sodium iron trifluoride (Pnma, no. 62); HSE06 hybrid DFT (remark: other calculations of this phase find no net moment); total magnetic moment: 4.0 μB per formula unit
BaMgHgAs2 (P3m1); r2SCAN+rVV10; total magnetic moment: 0.00 μB per formula unit
AlK3Cs6Sb4 (P63/mmc, no. 194); r2SCAN+rVV10; total magnetic moment: 0.00 μB per formula unit
pilsenite (Bi4Te3) (R-3m, no. 166); DFT (PBE); total magnetic moment: 0.00 μB per formula unit
Os2KO6 (Fd-3m, no. 227); PBE+D3; total magnetic moment: 0.00 μB per formula unit
Al2Cu4Ca (I4/mmm, no. 139); r2SCAN meta-GGA; total magnetic moment: 0.00 μB per formula unit
hübnerite (manganese tungstate); r2SCAN+U+rVV10; total magnetic moment: 0.00 μB per formula unit
AlFe3Mn2 (P4/mmm, no. 123); OFR2 (remark: another spin order may be lower); total magnetic moment: 5.15 μB per formula unit
FrTiVF6 (Imma); r2SCAN+U; total magnetic moment: 4.00 μB per formula unit
CoMgC (P42/mmc, no. 131); r2SCAN meta-GGA; total magnetic moment: 0.00 μB per formula unit
ZnNaP (P4/nmm, no. 129); LAK; total magnetic moment: 0.00 μB per formula unit
Nb2HfC3 (I4/mmm, no. 139); r2SCAN meta-GGA; total magnetic moment: 0.00 μB per formula unit
Ni2KCsF6 (P4/mmm, no. 123); PBE+U; total magnetic moment: 0.00 μB per formula unit
HfLa2O4 (R-3m, no. 166); r2SCAN meta-GGA; total magnetic moment: 0.00 μB per formula unit
HfMgH6 (R3, no. 146); r2SCAN meta-GGA; total magnetic moment: 0.00 μB per formula unit
Tl4BO3Cl (Amm2, no. 38); r2SCAN meta-GGA; total magnetic moment: 0.00 μB per formula unit
hexagonal MnPtGa (P63/mmc); OFR2 (remark: in its own antiferromagnetic order); total magnetic moment: 0.00 μB per formula unit
SbNH2S (Immm, no. 71); optB86b-vdW; total magnetic moment: 0.00 μB per formula unit
CdCa2SrO4 (Cmmm, no. 65); r2SCAN meta-GGA; total magnetic moment: 0.00 μB per formula unit
MgCu2O4 (Fd-3m, no. 227); r2SCAN meta-GGA; total magnetic moment: 4.00 μB per formula unit
LaRuGe (P4/nmm); r2SCAN meta-GGA; total magnetic moment: 0.00 μB per formula unit
SnInMn6 (P-6m2, no. 187); DFT (PBE) (remark: not the ground state); total magnetic moment: 10.81 μB per formula unit
ytterbium tetraboride (P4/mbm, no. 127); r2SCAN meta-GGA; total magnetic moment: 0.00 μB per formula unit
ZrPbSi2O8 (I-4, no. 82); r2SCAN+rVV10; total magnetic moment: 0.00 μB per formula unit
Sr3LaMn2W2O12 (P1); r2SCAN+U; total magnetic moment: 0.00 μB per formula unit
AlNiTa4 (P4/mcc, no. 124); r2SCAN meta-GGA; total magnetic moment: 0.00 μB per formula unit
V3In2Cl8 (C2/m, no. 12); r2SCAN+U+rVV10; total magnetic moment: 0.00 μB per formula unit
Fe4ZrCaSi4 (P4/mmm, no. 123); r2SCAN meta-GGA; total magnetic moment: 9.81 μB per formula unit
Pd6YSr (P4/mmm, no. 123); r2SCAN meta-GGA; total magnetic moment: 0.00 μB per formula unit
IrCs2OCl5 (Cmcm, no. 63); HISS (remark: other calculations of this phase find no net moment); total magnetic moment: 2.00 μB per formula unit
GaInSrAs2 (P63mc, no. 186); r2SCAN meta-GGA; total magnetic moment: 0.00 μB per formula unit
NaMo2O6 (Cmcm); r2SCAN meta-GGA; total magnetic moment: 0.00 μB per formula unit